DFT results

Q: What does PET-OMat-S (machine-learned potential) give for VWP2 [P-3m1]?
A: The softest optical mode frequency at q = 0 (negative if unstable) is 177.0 cm-1.

Q: What does PBEsol give for CdSn4Se5 [I4/m, #87]?
A: The softest optical mode frequency at q = 0 (negative if unstable) is 18.89 cm-1.

Task: estimate the MACE-MPA-0 (machine-learned potential) result for PtMn3B2 [Fmm2, #42].
Answer: softest optical mode frequency at q = 0 (negative if unstable) -167.5 cm-1

Task: estimate the rVV10 result for CO2 [P42/mnm] (at 4 GPa).
Answer: softest optical mode frequency at q = 0 (negative if unstable) 144.3 cm-1

Q: What does HSE06+D3 give for ordered GaTe0.5Se0.5 [P-6m2, #187] (-1.2% uniaxial strain along [11-20])?
A: The softest optical mode frequency at q = 0 (negative if unstable) is 15.60 cm-1.

Task: estimate the PET-OMat-S (machine-learned potential) result for ordered Cd0.6Zn0.4Se0.4Te0.6 [Imm2, #44] (+2% biaxial strain in the (010) plane, other dimensions held).
Answer: softest optical mode frequency at q = 0 (negative if unstable) 32.97 cm-1

Q: What does MACE-MPA-0 (machine-learned potential) give for Li2Sr2BrCl5 [P1]?
A: The softest optical mode frequency at q = 0 (negative if unstable) is 33.61 cm-1.

Q: What does PBEsol give for LaRhGe [P-6m2, #187]?
A: The softest optical mode frequency at q = 0 (negative if unstable) is 92.21 cm-1.

Task: estimate the PET-OMat-S (machine-learned potential) result for SnGe4 [R3m] (remark: metallic, and in good metals electrons carry most of the heat; the lattice part leaves out scattering by electrons, so may be too high).
Answer: softest optical mode frequency at q = 0 (negative if unstable) 34.93 cm-1, average lattice thermal conductivity at 300 K 17.21 W/(m·K), phonon thermal conductivity perpendicular to the c-axis at 300 K 19.80 W/(m·K), lattice thermal conductivity in the c direction at 300 K 12.02 W/(m·K) and orientation-averaged phonon thermal conductivity at 300 K for isotopically pure material 18.56 W/(m·K)

Task: estimate the PBEsol result for CsRbAg2S2 [P4mm].
Answer: softest optical mode frequency at q = 0 (negative if unstable) 48.42 cm-1

Q: What does PBEsol give for ordered Cs0.5K0.5Br [R-3m, #166] (at 3 GPa)?
A: The softest optical mode frequency at q = 0 (negative if unstable) is 78.47 cm-1, the ε_∞ (isotropic average) is 2.903, the mean long-wavelength refractive index is 1.704 and the n_e − n_o is 0.017.

Q: What does LDA give for ordered In0.25Al0.75As0.5Sb0.5 [R3m, #160]?
A: The softest optical mode frequency at q = 0 (negative if unstable) is 40.37 cm-1.